First-principles data

Q: What does PBEsol give for L11 PtCu (R-3m) (under biaxial strain of +1% in the (0001) plane)?
A: The lowest q = 0 optical phonon frequency ν_opt (minus sign if imaginary) is 118.9 cm^-1, the basal-plane ρe-ph at 300 K is 2.867 μΩ cm, the phonon-limited electrical resistivity ρc at 300 K is 5.336 μΩ cm, the dimensionless electron–phonon coupling λel-ph is 0.146 and the electronic MFP λe (T = 300 K) is 27.64 nm.